{"formula": "BeCa2N2", "sg": "#139", "xc": "r2SCAN meta-GGA", "net magnetic moment [μB per atom]": 0.0}
{"formula": "Th3AlC", "sg": "Pm-3m", "xc": "r2SCAN, from the optical spectrum", "plasma energy of the free electrons [eV]": 4.18}